First-principles data

formula	symmetry	theory	vibrational entropy (50 K) [J/(mol K)]	vibrational entropy (100 K) [J/(mol K)]	vibrational entropy (200 K) [J/(mol K)]	vibrational entropy (298 K) [J/(mol K)]	vibrational entropy (600 K) [J/(mol K)]	vibrational entropy (1000 K) [J/(mol K)]	measured
La4Zr3O12	P-1, triclinic	DFT (r2SCAN)	27	103	272	412	707	940	-
Ac2GeCl2	P-3m1, trigonal	r²SCAN+rVV10	31.0	84.0	158.5	206.0	291.5	355.0	-
pyrite-type NiS2	Pa-3, cubic	DFT (r2SCAN)	3.0	16.5	48.0	72.6	121.2	158.7	standard entropy 72 J/(mol K) (298 K)
MgIn2S4	I-42m, tetragonal	r²SCAN+rVV10	28.7	74.9	155.4	214.9	329.7	417.2	-
double perovskite Ca2ScNbO6	-	DFT (r2SCAN)	7	40	121	192	344	466	-
CaZrO3	Cmcm, orthorhombic	DFT (r2SCAN)	4.5	20.5	61.0	96.5	173.0	234.5	CaZrO3 (orthorhombic, Pnma): standard entropy 100 J/(mol K)
C10H8CdN2O2S2	P21/c	r²SCAN+rVV10	38	98	202	292	530	768	-
Ba2MnTeO6	Fm-3m, cubic	r²SCAN+U	17	66	161	236	391	514	-
PbSnTe2	R-3m	r²SCAN+rVV10	51.2	107.6	172.8	212.0	281.6	332.4	-
NbCl4	C2/m, monoclinic	r²SCAN+rVV10	19.5	55.0	115.5	159.0	241.5	304.5	standard entropy 44 cal/(mol K) (298 K)
ErRhSn	P-62m, hexagonal	DFT (r2SCAN)	17.4	50.1	95.4	123.9	175.5	213.6	-
Ca4BiSbO	I4mm, tetragonal	r²SCAN+rVV10	28.0	86.1	178.5	241.5	359.1	447.3	-
ZnSc2S4 thiospinel	-	DFT (r2SCAN)	11.9	49.7	128.8	188.3	303.8	391.3	-
ZnBeSe2	P3m1	DFT (r2SCAN)	11.6	37.2	82.4	115.6	180.8	230.8	-
Na5Ho4Si4O16F	I-4, tetragonal	DFT (r2SCAN)	39	153	399	600	1035	1395	-
K3BiTe3	P213, cubic	r²SCAN+rVV10	77.0	166.6	277.9	345.8	466.9	555.8	-
La4SbTe2Se	P2/m, monoclinic	r²SCAN+rVV10	55.2	148.0	271.2	348.0	485.6	587.2	-
TlPrMo2O8	P4/nnc	DFT (r2SCAN)	47	113	226	311	490	634	-
Bi2MgPtO6	P21/c	DFT (r2SCAN)	21	64	151	224	378	501	-
Sn3IrS8	C2/m, monoclinic	r²SCAN+rVV10	37	104	241	343	540	691	-
graphite (C)	P63/mmc, hexagonal	r²SCAN+rVV10	0.3	0.9	3.0	5.7	14.3	23.9	standard entropy 1.3 cal/(mol K) (graphite, 298 K, heat capacity integration)
BaCoNb2O8	P-1, triclinic	r²SCAN+U	28	76	172	252	428	574	-
ordered Hg0.5Zn0.5S	Pmc21, orthorhombic	DFT (r2SCAN)	14.6	30.6	55.8	73.6	107.0	132.0	-
La2ScVS6	P21/c, monoclinic	DFT (r2SCAN)	28	93	215	303	469	595	-
Cu2Te2O5Br2	P-4, tetragonal	DFT (r2SCAN)	46	117	230	315	487	623	-
NiPtGeO6	P-31c, trigonal	r²SCAN+U	7.2	31.5	93.6	152.1	283.5	392.4	-
KNiAl2(PO4)3·2H2O	C2/c, monoclinic	r²SCAN+U	28	92	235	365	670	943	-
LiRhF6	R-3, rhombohedral	DFT (r2SCAN)	19.2	56.0	130.4	189.6	313.6	412.0	-
rhombohedral Cs4PbBr6	-	r²SCAN+rVV10	162	321	502	609	801	940	-
VCl3	P-1	r²SCAN+U+rVV10	12.0	37.6	84.8	119.2	185.6	235.6	VCl3 (R-3): standard entropy 31.3 cal/(mol K) (298 K)
SrAlH5	Pbcm	DFT (r2SCAN)	7.7	24.5	54.6	80.5	151.2	223.3	-
K3B6O10Br	R3m, rhombohedral	DFT (r2SCAN)	32	102	224	326	570	794	-